Simulation summary

Rb₃V₅O₁₄ (P31m, no. 157) was studied in r²SCAN, where its largest shear thickness coupling k2 equals 5.0 %, its largest clamped film e31f equals 0.29 C/m² and its largest harvesting figure equals 0.73 GPa.